Calculated properties

crystal & symmetry & system & method & remark & result \\
\hline
Ir$_{2}$Co$_{3}$ & No. 12 & - & DFT (r2SCAN) & - & D$_{calc}$ 14.92 g/cm3; decomposition energy ΔE$_{d}$ (compound minus competing phases) 68 meV atom⁻¹; E$_{coh}$ per atom 5.62 eV per atom; DOS at E$_{F}$ 1.07 per eV per atom \\
melt-quenched amorphous Si$_{0.58}$Ta$_{0.32}$Mg$_{0.1}$O$_{2.06}$ & - & - & a learned potential & - & mass density ρ$_{m}$ 3.932 g/cm3; number of atoms per unit volume 66.081 atoms/nm³; mean cation co-ordination number 4.480 \\
melt-quenched amorphous Zn$_{0.52}$Sn$_{0.48}$O$_{x}$ & - & - & r2SCAN+rVV10 & a learned potential made the glass & material density 6.22 g/cm3 \\
NbZrBa$_{2}$O$_{6}$ & No. 187 & - & DFT (r2SCAN) & - & D$_{calc}$ 6.06 g/cm3; decomposition energy ΔE$_{d}$ (compound minus competing phases) 109 meV atom⁻¹; E$_{coh}$ per atom 6.57 eV per atom \\
NbCuO$_{4}$ & No. 109 & - & DFT (r2SCAN) & - & D$_{calc}$ 5.66 g/cm3; decomposition energy ΔE$_{d}$ (compound minus competing phases) 99 meV atom⁻¹; E$_{coh}$ per atom 5.46 eV per atom \\
In2SnSe & I-42d & - & DFT (r2SCAN) & - & D$_{calc}$ 5.35 g/cm3; E$_{coh}$ per atom 2.95 eV per atom; DOS at E$_{F}$ 0.00 per eV per atom \\
ordered Ga$_{0.5}$Al$_{0.5}$Sb & No. 25 & - & DFT (r2SCAN) & - & D$_{calc}$ 4.84 g/cm3; decomposition energy ΔE$_{d}$ (compound minus competing phases) 1 meV atom⁻¹; E$_{coh}$ per atom 3.12 eV per atom \\
BaMgRuP & P4/nmm & - & r2SCAN+rVV10 & elastically unstable & D$_{calc}$ 4.69 g/cm3 \\
Ga$_{4}$O$_{5}$F$_{2}$ & No. 12 & - & rev-vdW-DF2 & - & D$_{calc}$ 5.48 g/cm3 \\
PdY$_{2}$O$_{4}$ & No. 61 & - & DFT (r2SCAN) & - & D$_{calc}$ 6.30 g/cm3 \\
ZrSi$_{2}$S$_{6}$ & No. 14 & - & r2SCAN+D4 & - & D$_{calc}$ 2.70 g/cm3 \\
ordered Sb$_{2}$Te$_{0.5}$Se$_{2.5}$ & No. 166 & - & r2SCAN+rVV10 & - & D$_{calc}$ 5.97 g/cm3; E$_{coh}$ per atom 2.95 eV per atom \\
SnNi$_{2}$Co$_{15}$ & No. 123 & - & DFT (r2SCAN) & - & D$_{calc}$ 9.17 g/cm3; E$_{coh}$ per atom 4.63 eV per atom; DOS at E$_{F}$ 0.61 per eV per atom \\
InCuSeS & No. 9 & - & DFT (r2SCAN) & - & D$_{calc}$ 5.26 g/cm3; decomposition energy ΔE$_{d}$ (compound minus competing phases) 2 meV atom⁻¹; E$_{coh}$ per atom 3.54 eV per atom \\
melt-quenched amorphous aluminum hafnium oxynitride (Hf/(Al+Hf) = 0.44, N/(N+O) = 0.45) & - & - & r2SCAN+rVV10 & a learned potential made the glass & material density 6.747 g/cm3; Young's modulus 176.526 GPa; mean number of nearest neighbours around a cation 4.960; average bond length d$_{avg}$ 1.995 Å; formation energy per atom (E$_{form}$) -2.525 eV per atom \\
ordered Mg$_{0.75}$Zn$_{0.25}$Te & No. 121 & - & DFT (r2SCAN) & - & D$_{calc}$ 4.15 g/cm3; decomposition energy ΔE$_{d}$ (compound minus competing phases) 12 meV atom⁻¹; E$_{coh}$ per atom 2.89 eV per atom \\
Al$_{4}$Cu$_{3}$Si$_{4}$ & No. 72 & - & DFT (r2SCAN) & - & D$_{calc}$ 4.09 g/cm3; decomposition energy ΔE$_{d}$ (compound minus competing phases) 194 meV atom⁻¹; E$_{coh}$ per atom 4.02 eV per atom; DOS at E$_{F}$ 0.26 per eV per atom \\
Ti$_{6}$N$_{5}$ & No. 12 & - & DFT (r2SCAN) & - & D$_{calc}$ 5.23 g/cm3; E$_{coh}$ per atom 6.59 eV per atom; DOS at E$_{F}$ 0.445 per eV per atom \\
GeO$_{5}$S & No. 15 & - & DFT (r2SCAN) & - & D$_{calc}$ 3.95 g/cm3; decomposition energy ΔE$_{d}$ (compound minus competing phases) 26 meV atom⁻¹; E$_{coh}$ per atom 4.46 eV per atom \\
GeSn$_{2}$S$_{3}$Se$_{3}$ & No. 146 & - & r2SCAN+rVV10 & - & D$_{calc}$ 5.039 g/cm3; average nearest-neighbor distance 2.522 Å; cell length a 6.356 Å; unit-cell edge length c 18.18 Å; mean distance d$_{avg}$ of the 6 nearest atoms from the Ge site 2.507 Å \\
Pd$_{6}$TaTi & No. 194 & - & DFT (r2SCAN) & - & D$_{calc}$ 12.00 g/cm3; decomposition energy ΔE$_{d}$ (compound minus competing phases) 22 meV atom⁻¹; E$_{coh}$ per atom 5.20 eV per atom; DOS at E$_{F}$ 0.36 per eV per atom \\
melt-quenched amorphous silicon strontium titanium oxynitride (Sr/(Si+Sr+Ti) = 0.44, Ti/(Si+Sr+Ti) = 0.07, N/(N+O) = 0.14) & - & - & a learned potential & - & mass density ρ$_{m}$ 3.558 g/cm3; number of atoms per unit volume 67.019 atoms/nm³; mean cation co-ordination number 5.334 \\
TiCrSrO$_{6}$ & No. 139 & - & DFT (r2SCAN) & - & D$_{calc}$ 4.36 g/cm3; decomposition energy ΔE$_{d}$ (compound minus competing phases) 321 meV atom⁻¹; E$_{coh}$ per atom 5.49 eV per atom; DOS at E$_{F}$ 0.18 per eV per atom \\
a-Zr–Ti (80 at.% Zr and 20 at.% Ti) & - & - & DFT (r2SCAN) & a learned potential made the glass & material density 6.20 g/cm3 \\
melt-quenched amorphous aluminum zirconium hafnium lanthanum oxynitride (Zr/(Al+Zr+Hf+La) = 0.31, Hf/(Al+Zr+Hf+La) = 0.22, La/(Al+Zr+Hf+La) = 0.11, N/(N+O) = 0.07) & - & - & r2SCAN+rVV10 & a learned potential made the glass & material density 5.890 g/cm3; Young's modulus 135.979 GPa; mean number of nearest neighbours around a cation 5.732; average bond length d$_{avg}$ 2.095 Å; formation energy per atom (E$_{form}$) -3.395 eV per atom \\
AlFe$_{2}$B$_{2}$ MAB phase & - & - & DFT (r2SCAN) & - & D$_{calc}$ 5.88 g/cm3; decomposition energy ΔE$_{d}$ (compound minus competing phases) 5 meV atom⁻¹; E$_{coh}$ per atom 5.37 eV per atom; DOS at E$_{F}$ 0.13 per eV per atom \\
Bi$_{8}$K$_{2}$Se$_{13}$ & No. 12 & - & r2SCAN+rVV10 & - & D$_{calc}$ 6.71 g/cm3; decomposition energy ΔE$_{d}$ (compound minus competing phases) -4 meV atom⁻¹; E$_{coh}$ per atom 3.11 eV per atom \\
MnBiO$_{2}$F & No. 9 & - & r2SCAN+rVV10 & - & D$_{calc}$ 7.49 g/cm3; decomposition energy ΔE$_{d}$ (compound minus competing phases) 115 meV atom⁻¹; E$_{coh}$ per atom 4.44 eV per atom \\
PtTe & No. 166 & - & r2SCAN+rVV10 & - & D$_{calc}$ 11.69 g/cm3; decomposition energy ΔE$_{d}$ (compound minus competing phases) -8 meV atom⁻¹; E$_{coh}$ per atom 4.68 eV per atom; DOS at E$_{F}$ 0.44 per eV per atom \\
AuCu$_{3}$H & No. 221 & - & DFT (r2SCAN) & - & D$_{calc}$ 11.85 g/cm3; decomposition energy ΔE$_{d}$ (compound minus competing phases) 82 meV atom⁻¹; E$_{coh}$ per atom 3.44 eV per atom; DOS at E$_{F}$ 0.23 per eV per atom \\
Pt$_{2}$MnMgO$_{6}$ & No. 146 & - & r2SCAN+U & - & D$_{calc}$ 8.45 g/cm3; decomposition energy ΔE$_{d}$ (compound minus competing phases) 92 meV atom⁻¹ \\
HfTi4Ta4W & P4/m & no spin & DFT (r2SCAN) & - & D$_{calc}$ 11.88 g/cm3; E$_{coh}$ per atom 6.39 eV per atom; DOS at E$_{F}$ 1.47 per eV per atom \\